When AuY3Zn (Cmcm, No. 63) is calculated with r2SCAN meta-GGA (remark: metallic, and in good metals electrons carry most of the heat), the B/G is 2.11, the longitudinal wave speed c_L is 3.91 km s⁻¹, the sound velocity v_T (shear mode) is 2.11 km s⁻¹, the average speed of sound is 2.35 km s⁻¹, the θ_D is 240 K and the minimum lattice thermal conductivity is 0.53 W/mK. We ran r2SCAN meta-GGA on B4C3Cu4Y3 (I4/mmm, No. 139) (remark: metallic, and in good metals electrons carry most of the heat) and found that its B/G is 1.89, its longitudinal wave speed c_L is 6.61 km s⁻¹, its sound velocity v_T (shear mode) is 3.68 km s⁻¹, its average speed of sound is 4.10 km s⁻¹, its θ_D is 532 K and its minimum lattice thermal conductivity is 1.5 W/mK. When CuMg4Pt2 (R-3m, No. 166) is calculated with r2SCAN meta-GGA (remark: metallic, and in good metals electrons carry most of the heat), the B/G is 3.05, the longitudinal wave speed c_L is 4.13 km s⁻¹, the sound velocity v_T (shear mode) is 1.97 km s⁻¹, the average speed of sound is 2.22 km s⁻¹, the θ_D is 255 K and the minimum lattice thermal conductivity is 0.67 W/mK. When C4H14Al2N2O10P2 (P21/c, No. 14) is calculated with r2SCAN+rVV10, the B/G is 1.48, the longitudinal wave speed c_L is 5.69 km s⁻¹, the sound velocity v_T (shear mode) is 3.39 km s⁻¹, the average speed of sound is 3.76 km s⁻¹, the θ_D is 554 K and the minimum lattice thermal conductivity is 1.7 W/mK. We ran r2SCAN+rVV10 on C13H14Cl2CoN2 (P21/m, No. 11) and found that its B/G is 3.88, its longitudinal wave speed c_L is 3.17 km s⁻¹, its sound velocity v_T (shear mode) is 1.39 km s⁻¹, its average speed of sound is 1.57 km s⁻¹, its θ_D is 215 K and its minimum lattice thermal conductivity is 0.70 W/mK. We ran r2SCAN meta-GGA on Cu8Mg3Sc (R3m, No. 160) (remark: metallic, and in good metals electrons carry most of the heat) and found that its B/G is 2.64, its longitudinal wave speed c_L is 5.15 km s⁻¹, its sound velocity v_T (shear mode) is 2.58 km s⁻¹, its average speed of sound is 2.89 km s⁻¹, its θ_D is 356 K and its minimum lattice thermal conductivity is 0.98 W/mK. When CrRuV4 (Cmmm, No. 65) is calculated with r2SCAN meta-GGA (remark: metallic, and in good metals electrons carry most of the heat), the B/G is 2.18, the longitudinal wave speed c_L is 7.07 km s⁻¹, the sound velocity v_T (shear mode) is 3.77 km s⁻¹, the average speed of sound is 4.21 km s⁻¹, the θ_D is 535 K and the minimum lattice thermal conductivity is 1.5 W/mK. We ran r2SCAN+rVV10 on C5H4O3 (P21/c) and found that its B/G is 2.28, its longitudinal wave speed c_L is 3.84 km s⁻¹, its sound velocity v_T (shear mode) is 2.02 km s⁻¹, its average speed of sound is 2.26 km s⁻¹, its θ_D is 318 K and its minimum lattice thermal conductivity is 0.98 W/mK. We ran r2SCAN+rVV10 on CF2Sc2 (P-3m1, No. 164) and found that its B/G is 1.39, its longitudinal wave speed c_L is 6.75 km s⁻¹, its sound velocity v_T (shear mode) is 4.09 km s⁻¹, its average speed of sound is 4.52 km s⁻¹, its θ_D is 585 K and its minimum lattice thermal conductivity is 1.6 W/mK. We ran r2SCAN meta-GGA on NV8 (P42/mnm, No. 136) (remark: metallic, and in good metals electrons carry most of the heat) and found that its B/G is 3.29, its longitudinal wave speed c_L is 6.92 km s⁻¹, its sound velocity v_T (shear mode) is 3.22 km s⁻¹, its average speed of sound is 3.63 km s⁻¹, its θ_D is 467 K and its minimum lattice thermal conductivity is 1.4 W/mK. When CoHfIrZn (F-43m, No. 216) is calculated with r2SCAN meta-GGA (remark: metallic, and in good metals electrons carry most of the heat), the B/G is 2.81, the longitudinal wave speed c_L is 4.36 km s⁻¹, the sound velocity v_T (shear mode) is 2.14 km s⁻¹, the average speed of sound is 2.40 km s⁻¹, the θ_D is 292 K and the minimum lattice thermal conductivity is 0.80 W/mK. We ran r2SCAN meta-GGA on Ca2Ge2MgO7 (P-421m, No. 113) and found that its B/G is 4.40, its longitudinal wave speed c_L is 5.51 km s⁻¹, its sound velocity v_T (shear mode) is 2.30 km s⁻¹, its average speed of sound is 2.60 km s⁻¹, its θ_D is 324 K and its minimum lattice thermal conductivity is 0.98 W/mK. When Au2CaMgZn2 (P-3m1, No. 164) is calculated with r2SCAN meta-GGA (remark: metallic, and in good metals electrons carry most of the heat), the B/G is 2.35, the longitudinal wave speed c_L is 3.59 km s⁻¹, the sound velocity v_T (shear mode) is 1.87 km s⁻¹, the average speed of sound is 2.09 km s⁻¹, the θ_D is 231 K and the minimum lattice thermal conductivity is 0.56 W/mK. We ran r2SCAN meta-GGA on Ba2IrO5 (Pnma, No. 62) and found that its B/G is 1.85, its longitudinal wave speed c_L is 4.53 km s⁻¹, its sound velocity v_T (shear mode) is 2.54 km s⁻¹, its average speed of sound is 2.82 km s⁻¹, its θ_D is 340 K and its minimum lattice thermal conductivity is 0.88 W/mK. When Ba2NiZn4 (I4/mmm, No. 139) is calculated with r2SCAN meta-GGA (remark: metallic, and in good metals electrons carry most of the heat), the B/G is 2.67, the longitudinal wave speed c_L is 3.22 km s⁻¹, the sound velocity v_T (shear mode) is 1.61 km s⁻¹, the average speed of sound is 1.81 km s⁻¹, the θ_D is 179 K and the minimum lattice thermal conductivity is 0.40 W/mK. We ran r2SCAN meta-GGA on double perovskite Ba2HoO6Sb and found that its B/G is 1.64, its longitudinal wave speed c_L is 6.05 km s⁻¹, its sound velocity v_T (shear mode) is 3.51 km s⁻¹, its average speed of sound is 3.89 km s⁻¹, its θ_D is 471 K and its minimum lattice thermal conductivity is 1.2 W/mK. When BiPd5 (C2/m, No. 12) is calculated with r2SCAN meta-GGA (remark: metallic, and in good metals electrons carry most of the heat), the B/G is 4.49, the longitudinal wave speed c_L is 4.01 km s⁻¹, the sound velocity v_T (shear mode) is 1.66 km s⁻¹, the average speed of sound is 1.88 km s⁻¹, the θ_D is 221 K and the minimum lattice thermal conductivity is 0.63 W/mK. Experimentally, Ag2Se (P212121) has a Debye temperature of 141 K (298 K). We ran r2SCAN meta-GGA on Ag2Se (P212121) and found that its B/G is 4.73, its longitudinal wave speed c_L is 3.22 km s⁻¹, its sound velocity v_T (shear mode) is 1.31 km s⁻¹, its average speed of sound is 1.48 km s⁻¹, its θ_D is 162 K and its minimum lattice thermal conductivity is 0.44 W/mK. When FeIr3Zr2 (R-3m, No. 166) is calculated with r2SCAN meta-GGA (remark: metallic, and in good metals electrons carry most of the heat), the B/G is 2.12, the longitudinal wave speed c_L is 5.18 km s⁻¹, the sound velocity v_T (shear mode) is 2.79 km s⁻¹, the average speed of sound is 3.11 km s⁻¹, the θ_D is 365 K and the minimum lattice thermal conductivity is 0.93 W/mK. We ran r2SCAN meta-GGA on Y2Ni3CuGe4 (P-4m2) (remark: metallic, and in good metals electrons carry most of the heat) and found that its B/G is 2.19, its longitudinal wave speed c_L is 5.30 km s⁻¹, its sound velocity v_T (shear mode) is 2.83 km s⁻¹, its average speed of sound is 3.16 km s⁻¹, its θ_D is 373 K and its minimum lattice thermal conductivity is 0.96 W/mK. When AuSe2Y3 (Immm, No. 71) is calculated with r2SCAN+rVV10 (remark: metallic, and in good metals electrons carry most of the heat), the B/G is 1.99, the longitudinal wave speed c_L is 4.29 km s⁻¹, the sound velocity v_T (shear mode) is 2.35 km s⁻¹, the average speed of sound is 2.62 km s⁻¹, the θ_D is 269 K and the minimum lattice thermal conductivity is 0.59 W/mK. We ran r2SCAN meta-GGA on Mg3MnNi8 (R3m, No. 160) (remark: metallic, and in good metals electrons carry most of the heat) and found that its B/G is 1.96, its longitudinal wave speed c_L is 6.05 km s⁻¹, its sound velocity v_T (shear mode) is 3.34 km s⁻¹, its average speed of sound is 3.72 km s⁻¹, its θ_D is 476 K and its minimum lattice thermal conductivity is 1.3 W/mK. When Cu2HgO4 (I41/amd, No. 141) is calculated with r2SCAN meta-GGA, the B/G is 4.08, the longitudinal wave speed c_L is 3.43 km s⁻¹, the sound velocity v_T (shear mode) is 1.47 km s⁻¹, the average speed of sound is 1.67 km s⁻¹, the θ_D is 214 K and the minimum lattice thermal conductivity is 0.66 W/mK. We ran r2SCAN+rVV10 on La4P3Se (Cmmm) (remark: metallic, and in good metals electrons carry most of the heat) and found that its B/G is 1.67, its longitudinal wave speed c_L is 5.09 km s⁻¹, its sound velocity v_T (shear mode) is 2.94 km s⁻¹, its average speed of sound is 3.26 km s⁻¹, its θ_D is 321 K and its minimum lattice thermal conductivity is 0.67 W/mK. We ran r2SCAN meta-GGA on F4RhTl (C2/c, No. 15) and found that its B/G is 2.45, its longitudinal wave speed c_L is 3.24 km s⁻¹, its sound velocity v_T (shear mode) is 1.67 km s⁻¹, its average speed of sound is 1.87 km s⁻¹, its θ_D is 226 K and its minimum lattice thermal conductivity is 0.61 W/mK. We ran r2SCAN meta-GGA on La2O7Ti2 pyrochlore and found that its B/G is 2.00, its longitudinal wave speed c_L is 7.44 km s⁻¹, its sound velocity v_T (shear mode) is 4.07 km s⁻¹, its average speed of sound is 4.54 km s⁻¹, its θ_D is 577 K and its minimum lattice thermal conductivity is 1.6 W/mK. We ran r2SCAN+rVV10 on C36H42Cr (C2) and found that its B/G is 1.89, its longitudinal wave speed c_L is 3.68 km s⁻¹, its sound velocity v_T (shear mode) is 2.05 km s⁻¹, its average speed of sound is 2.28 km s⁻¹, its θ_D is 334 K and its minimum lattice thermal conductivity is 1.0 W/mK. We ran r2SCAN meta-GGA on Al3Fe4Ga (Pmmm, No. 47) (remark: metallic, and in good metals electrons carry most of the heat) and found that its B/G is 1.74, its longitudinal wave speed c_L is 6.40 km s⁻¹, its sound velocity v_T (shear mode) is 3.65 km s⁻¹, its average speed of sound is 4.06 km s⁻¹, its θ_D is 517 K and its minimum lattice thermal conductivity is 1.4 W/mK. We ran r2SCAN meta-GGA on B4MoV3 (Pmm2, No. 25) (remark: metallic, and in good metals electrons carry most of the heat) and found that its B/G is 1.26, its longitudinal wave speed c_L is 9.72 km s⁻¹, its sound velocity v_T (shear mode) is 6.04 km s⁻¹, its average speed of sound is 6.66 km s⁻¹, its θ_D is 942 K and its minimum lattice thermal conductivity is 2.7 W/mK. We ran r2SCAN meta-GGA on CuLa2Pd3Si4 (P-4m2, No. 115) (remark: metallic, and in good metals electrons carry most of the heat) and found that its B/G is 2.18, its longitudinal wave speed c_L is 5.33 km s⁻¹, its sound velocity v_T (shear mode) is 2.85 km s⁻¹, its average speed of sound is 3.18 km s⁻¹, its θ_D is 360 K and its minimum lattice thermal conductivity is 0.89 W/mK. When AlGaSi2Sr3 (Imm2, No. 44) is calculated with r2SCAN meta-GGA (remark: metallic, and in good metals electrons carry most of the heat), the B/G is 1.33, the longitudinal wave speed c_L is 5.10 km s⁻¹, the sound velocity v_T (shear mode) is 3.13 km s⁻¹, the average speed of sound is 3.45 km s⁻¹, the θ_D is 341 K and the minimum lattice thermal conductivity is 0.69 W/mK. We ran r2SCAN meta-GGA on CoDy2Si2 (C2/m, No. 12) (remark: metallic, and in good metals electrons carry most of the heat) and found that its B/G is 1.44, its longitudinal wave speed c_L is 5.01 km s⁻¹, its sound velocity v_T (shear mode) is 3.01 km s⁻¹, its average speed of sound is 3.33 km s⁻¹, its θ_D is 373 K and its minimum lattice thermal conductivity is 0.87 W/mK.